Zn2IrSc (space group I4/mmm, No. 139) by r²SCAN → shear modulus 54.7 GPa, Young's modulus 146 GPa, Poisson ratio 0.33, density 10.1 g/cm³, hydrostatic bulk modulus 145 GPa, universal anisotropy index 1.4
InSbSeS2 (space group P21/m, No. 11) by r2SCAN+rVV10 → hole mass (at 5° from [101]) 0.26 m_e, hole mass (along b) 0.68 m_e, hole mass (at 18° from [10−1]) 2.9 m_e
ScCuBe2Te4 (space group Aem2, No. 39) by SevenNet-0+D3(BJ) (machine-learned potential) → volume 25.5 Å³ per atom
PbRhMn2 (space group I-4m2, No. 119), (112)-oriented surface by GGA-PBEsol → surface energy 1.14 J/m²